DFT results

YTlTe4 in P4/nmm, tetragonal; r2SCAN+rVV10; bulk elastic modulus: 39 GPa
CrGeSe3 in R-3, rhombohedral; r2SCAN+rVV10; bulk elastic modulus: 38 GPa
BiCdO2Cl in P21/m, holes; r2SCAN+SOC; Seebeck coefficient S at T = 600 K and doping concentration 1e+18 cm⁻³: 773 uV/K; Seebeck coefficient S at T = 600 K and doping concentration 1e+19 cm⁻³: 574 uV/K; Seebeck coefficient S at T = 600 K and doping concentration 1e+20 cm⁻³: 378 uV/K; Seebeck coefficient S at T = 600 K and doping concentration 1e+21 cm⁻³: 195 uV/K
Fe3Ru3Zr2HfSi3 in Imm2, orthorhombic; AM05; heat of formation: -0.67 eV atom⁻¹